Calculated properties

* titania-B, Ti-site vacancy, atomic position 4i: 0.19, 0, 0.78: r²SCAN with HSE06 band edges (2-/-) charge transition level above the VBM 2.10 eV, (2-/-) charge transition level below the CBM 2.28 eV, (4-/2-) charge transition level above the VBM 2.18 eV, (4-/2-) charge transition level below the CBM 2.20 eV
* strontium orthoplumbate [#64]: DFT (r2SCAN) CBM effective mass 0.55 m₀
* GaZn2Sc [#123]: DFT (r2SCAN) C_abs/V of a small sphere in water (400–700 nm) 15 μm²/μm³, C_abs/V of a small sphere in water (700–1350 nm) 6.4 μm²/μm³
* CdLi4O3 [#166]: DFT (r2SCAN) calculated band gap 3.2 eV
* glassy HfScZrON (19.2 at.% Hf, 11.7 at.% Sc, 6.8 at.% Zr, 48 at.% O and 14.3 at.% N): r²SCAN+rVV10 (remark: a learned potential made the glass) mass density 7.305 g/cm³, tensile modulus 151.137 GPa, ⟨CN_cation⟩ 5.987, bond length (mean) 2.127 Å, per-atom formation energy -3.242 eV per atom
* Hf2MoNi [P4/mmm]: DFT (r2SCAN) Drude plasma energy ħΩ_p 4.87 eV, Fermi velocity v_F (rms) 4.48 ×10⁵ m/s, ρ_0λ product 9.96 ×10⁻¹⁶ Ω m², minimum plasma frequency 4.29 eV, Drude plasma energy (maximum over directions) 5.14 eV, ρ × λ (best axis) 8.48 ×10⁻¹⁶ Ω m²
* CoSb2-type rhodium diphosphide, O incorporated on the P sublattice, 4e site at (0.34, 0.62, 0.13), most favorable growth conditions for the defect: r²SCAN with HSE06 band edges (remark: further charges may be stable) defect formation energy ΔH_D,q (q = +1, E_F = E_V) 1.26 eV, defect formation energy ΔH_D,q (q = 0, E_F = E_V) 1.79 eV, defect formation energy ΔH_D,q (q = -1, E_F = E_V) 2.73 eV, defect formation energy ΔH_D,q (q = -3, E_F = E_V) 4.53 eV
* L12 TiCo3 [Pm-3m]: DFT (r2SCAN) formation energy -0.2 eV per atom